{"compound": "FeB-type ZrGe", "method": "r2SCAN meta-GGA", "conventional cell volume (8 atoms) [Å³]": 150.4}
{"compound": "calcite-type FeCO3", "method": "MACE-MPA-0 (machine-learned potential)", "unit cell volume (hexagonal axes, 30 atoms) [Å³]": 302.8}
{"compound": "Sr2HfO4", "space_group": "Pbca", "method": "r2SCAN meta-GGA", "unit cell volume [Å³]": 425.9, "number of formula units Z": 4}
{"compound": "Sc6SbAs2Te3", "space_group": "C2/m", "method": "r2SCAN meta-GGA", "unit cell volume [Å³]": 572.2, "number of formula units Z": 2}
{"compound": "K2TaSCl5", "space_group": "I4mm", "method": "DFT (PBEsol)", "volume of the unit cell (18 atoms) [Å³]": 476.6, "volume per atom [Å³]": 26.48}
{"compound": "SnWO5", "space_group": "I4mm", "method": "revTPSS", "unit cell volume [Å³]": 267.3, "number of formula units Z": 2}
{"compound": "Hf2NbPt", "space_group": "P4/mmm", "method": "r2SCAN meta-GGA", "volume of the unit cell (Z = 1) [Å³]": 75.20, "volume per atom [Å³]": 18.80}
{"compound": "InTe", "space_group": "Immm", "method": "r2SCAN meta-GGA", "unit-cell volume [Å³]": 240.8, "number of formula units Z": 4}